ThS2Cl2 [C2/m, #12] / HSE / calculated direct gap E_g^dir 3.02 eV / calculated SOC-corrected band gap 2.98 eV / calculated spin-orbit-corrected direct band-gap energy 3.02 eV
BiInGa2S6 [C2/c, #15] / r²SCAN / In quadrupolar coupling constant C_Q (absolute value) 209 MHz / highest nuclear quadrupole resonance frequency of indium 34.6 MHz / EFG V_zz (Ga) -1.53 ×10²¹ V/m² / EFG asymmetry parameter η at the Ga site 0.78 / Ga quadrupolar coupling constant C_Q (absolute value) 6.32 MHz / highest nuclear quadrupole resonance frequency of gallium 3.47 MHz
ordered Hf0.5Ti0.5O2 [I41md, #109], p-type carriers / r2SCAN + spin-orbit coupling / thermopower at 900 K for a doping level of 1e+18 cm⁻³ 731 μV/K / thermopower at 900 K for a doping level of 1e+19 cm⁻³ 533 μV/K / thermopower at 900 K for a doping level of 1e+20 cm⁻³ 336 μV/K / thermopower at 900 K for a doping level of 1e+21 cm⁻³ 158 μV/K
LaSnN [P4/nmm] / GGA-PBEsol (remark: without LO-TO splitting) / highest Γ-point phonon frequency 493 cm-1
LiIn(SeO4)2 [C2/m, #12] / r2SCAN shifted to the HSE06 gap / refractive index for 589 nm light polarised at an angle of 26° to the a-axis 1.77 / RI at 589 nm (along b) 1.77 / principal refractive index at 589 nm (axis inclined 28° to c) 1.81
Cr3Ga contact on Si(110) / r2SCAN with HSE06 band edges (remark: this method failed its lab check) / n-SBH 0.57 eV / p-SBH 0.55 eV
Sr2Ag4SnBi3 [P-4m2, #115] / r2SCAN+rVV10 / plasma energy 3.56 eV / r.m.s. Fermi speed 6.73 ×10⁵ m/s / ρ·λ 28.3 ×10⁻¹⁶ Ω m² / minimum plasma frequency 1.72 eV / maximum plasma energy ħω_p 4.18 eV / product of bulk resistivity and mean free path (ρ_0λ) along the optimal axis 21.2 ×10⁻¹⁶ Ω m²
Na3AgO2 [Ibam, #72], wavelength: 248, thickness: 2000, diameter: 50, bias: 3, gap: HSE06, bands: semilocal / HSE06, with r2SCAN's spin-orbit correction / calculated bandgap of the photodiode absorber 2.27 eV